Computed values

Calculations on tetragonal BaPt2Cu2 [I4/mmm] with r²SCAN yield a total magnetic moment of 0.00 μB per formula unit.